Compound  Space group  Functional  Magnetic moment [μB per formula unit]
LiBH4  R3m  PBE  0.00
WMo4Re12Mn12  I-43m  PBE  0.00
Co2GaGe  Pmn2_1  r²SCAN  0.00
RbBaSb  P6_3/mmc  r²SCAN+rVV10  0.00